Simulation summary

As₂BaPt in Cmcm, No. 63
functional: DFT (LDA)
computed bandgap: 0.00 eV

CuNOF4 in Cc
functional: hybrid DFT (HSE06)
computed bandgap: 3.49 eV